First-principles data

Within HSE06, Sc3SiN2 (P63/mmc) is found to have a computed band gap of 0.0 eV. Within G0W0 with spin-orbit coupling, SnCa2Se4 (Cmmm) is found to have a computed band gap of 1.6 eV. Within HSEsol, ordered Ga0.75Al0.25Sb (Amm2) (+1.2% uniaxial strain along [001]) is found to have a computed band gap of 1.0 eV. Within HSE06, BaSe2O5 (P21/c) is found to have a computed band gap of 4.9 eV. Within r²SCAN, Al6PtSi2 (P-62m) is found to have a computed band gap of 0.0 eV. AlGaNi2S5 (C2/m) was studied in r2SCAN+rVV10, where its computed band gap equals 0.7 eV. Within HSE06, AuSe4S2Cl2 (P-1) is found to have a computed band gap of 1.1 eV. Within HSE06, SrCaSn2S4 (P2/m) is found to have a computed band gap of 1.8 eV.